triclinic CuZnGa3 in P-1, triclinic by DFT (r2SCAN) → CIELAB lightness 75, a* -2, colour coordinate b* -8, C* 8
Sc2Mg in Cmcm by DFT (r2SCAN) → atomic volume 24.0 Å3/atom
MgSiF6 in Fm-3m by DFT-PBEsol → ΔH_f -3.37 eV atom⁻¹
triclinic Na4HfO4 in P-1, triclinic by DFT (r2SCAN) → mean atoms-in-molecules (AIM) basin volume for Na 9.1 Å3, mean atoms-in-molecules (AIM) basin volume for Hf 13.3 Å3, mean atoms-in-molecules (AIM) basin volume for O 21.1 Å3
TiCu/Ga2AsSb (001) Schottky contact by r2SCAN with HSE06 band edges (remark: this method failed its lab check) → electron Schottky barrier 0.03 eV, hole Schottky barrier 0.39 eV
MAX-phase Ti2AlN (0001) contact on tetragonal zirconia (001) by r2SCAN+rVV10 with HSE06 band edges (remark: this method failed a lab check: a barrier's change between two metals on one substrate) → electron Schottky barrier 0.66 eV, hole Schottky barrier 5.03 eV
hexagonal MnZn3 in P63/mmc, hexagonal by DFT (r2SCAN) → local magnetic moment on Mn 3.71 μ_B, local magnetic moment on Zn -0.05 μ_B; vs measured: MnZn3 (α): ordered moment 2.5 μB (for Mn, neutron diffraction)
monoclinic K2TlSeS in P21/m, monoclinic by r2SCAN+rVV10 → atomic volume 31.4 Å3/atom
monoclinic cobalt borate phosphate (Co3(BO3)(PO4)) in Cm, monoclinic by r2SCAN+U → energy above hull (E_hull) 5 meV per atom, volumetric mass density 4.14 g/cm³
monoclinic VPt2SSe5 in Cm, monoclinic, nanosheet, number of layers: 1 by r2SCAN+D3(BJ) → magnetic moment per atom 0.11 μ_B/atom
amorphous Co58Si18B16Zr8 by DFT (r2SCAN) (remark: a learned potential made the glass) → isochoric specific heat capacity from harmonic phonons at 500 K 0.486 J/(g K), isochoric specific heat capacity from harmonic phonons at 600 K 0.495 J/(g K)
rhombohedral FeAlF6 in R-3, rhombohedral by r2SCAN+U → calculated smallest direct band-gap energy E_g,dir 4.22 eV
Mg2LaCdP3 in P63/mmc, on the lattice of Mg2LaZnP3 by DFT (r2SCAN) → average nearest-neighbour interatomic distance 2.576 Å, average of the 3 shortest interatomic distances from the Cd site 2.384 Å
rhombohedral Co3O3(PO4) in R3m, rhombohedral by r2SCAN+U shifted to the HSE06 gap → refractive index perpendicular to the c axis at 589 nm 2.22, real part of the refractive index for E ∥ c at 589 nm 2.41
orthorhombic Mg3Ga2Al in Ibam, orthorhombic, (010) facet, 21.3 Å slab by hybrid DFT (HSE06) (remark: doubtful: it includes the strain energy of another functional's geometry) → surface energy 0.69 J m-2
monoclinic Y(OH)2Cl in P21/m, monoclinic by r2SCAN+rVV10 → calculated smallest direct band-gap energy E_g,dir 5.19 eV